Calculated properties

stannite Ag2S4SnZn, H in an interstitial position by r2SCAN with HSE06 band edges -> trap level E_t − E_v (+/-) 1.10 eV, trap depth E_c − E_t (+/-) 0.24 eV
ordered Hf0.5Zr0.5O2 (Pc), pair made of a Si-for-Hf substitution and a Hf-site vacancy, compositionally ordered alloy by r2SCAN (remark: the host may rearrange around Si_Hf–v_Hf(-1); Si_Hf–v_Hf(-4) may not be converged) -> trap level E_t − E_v (-/4-) 1.04 eV